Simulation summary

r²SCAN+U run on VClF (I4₁md, tetragonal) finished: formation energy = -2.20 eV per atom
HSE06 hybrid DFT run on GeO₂ (germanium oxide) (Cmcm, orthorhombic) finished: formation energy = -1.51 eV per atom [experimental value: GeO2 (quartz type, P3121): formation enthalpy -131.7 kcal/mol, or -1.904 eV/atom]
r²SCAN+rVV10 run on LaZrSb (I4/mmm) finished: formation energy = -0.96 eV per atom
r2SCAN meta-GGA run on ordered Cs₀.₄Li₀.₆I (C2/m, monoclinic) finished: formation energy = -1.55 eV per atom